formula  symmetry  functional  result
La2O7Te2  No. 227  r2SCAN+rVV10  conventional cell volume 1329 Å³; number of atoms in the cell 88; volume per atom 15.10 Å³
CePdGeH  P4/nmm  r2SCAN  conventional cell volume 133.8 Å³; number of atoms in the cell 8
ScInN2  P4/mmm  PET-MAD-S 1.6 (machine-learned potential)  conventional cell volume 47.93 Å³; number of formula units Z 1
cristobalite-like GeSe2  No. 122  PBEsol  conventional cell volume (Z = 4) 322.3 Å³
Cu5Ge  Cmmm  HSE06  conventional cell volume 149.8 Å³; number of formula units Z 2; volume per atom 12.48 Å³
Ru7Sn3  No. 12  PET-OMAD-S (machine-learned potential)  conventional cell volume 303.8 Å³; number of atoms in the cell 20
LaTiNi  Pnma  r2SCAN+rVV10  conventional cell volume (Z = 4) 242.8 Å³; volume per atom 20.23 Å³
BeC2N2S2  No. 115  r2SCAN+rVV10  conventional cell volume (7 atoms) 104.8 Å³; volume per atom 14.97 Å³
Au4Hg2Tl  No. 166  r2SCAN  conventional cell volume (hexagonal axes, 21 atoms) 468.5 Å³; volume per atom 22.31 Å³
CdTe  -  PBE  conventional cell volume (Z = 4) 290.1 Å³
AlSe3TeTlZn  No. 1  PET-OMat-S (machine-learned potential)  conventional cell volume 201.0 Å³; number of atoms in the cell 7
AlHf2Ti  No. 123  PBEsol  conventional cell volume (4 atoms) 73.92 Å³
C4SnTa2Ti  No. 160  r2SCAN  conventional cell volume (hexagonal axes, 24 atoms) 275.6 Å³
As4BaPdTi2  No. 2  r2SCAN+rVV10  conventional cell volume 678.4 Å³; number of formula units Z 4
AgPtY2  No. 38  HSE06  conventional cell volume 187.1 Å³; number of formula units Z 2
AgCdHf2  No. 99  PET-OMAD-S (machine-learned potential)  conventional cell volume (Z = 1) 79.43 Å³
CeF4Rb  No. 62  r2SCAN+U  conventional cell volume (Z = 4) 395.3 Å³
F3HOSi  No. 20  r2SCAN+rVV10  conventional cell volume (24 atoms) 206.2 Å³
GeIr  No. 62  revTPSS  conventional cell volume (8 atoms) 122.2 Å³
HfO6Ti2  No. 162  MACE-MPA-0+D3(BJ) (machine-learned potential)  conventional cell volume 99.42 Å³; number of formula units Z 1; volume per atom 11.05 Å³
H4IP  No. 129  MACE-MPA-0+D3(BJ) (machine-learned potential)  conventional cell volume (Z = 2) 190.3 Å³
Ga4Hg3Se9  No. 5  r2SCAN+rVV10  conventional cell volume 817.9 Å³; number of atoms in the cell 32
VTaNbN3  P3m1  PET-OMat-S (machine-learned potential)  conventional cell volume 61.51 Å³; number of atoms in the cell 6
Fe6Si6Y  No. 191  r2SCAN  conventional cell volume 168.7 Å³; number of formula units Z 1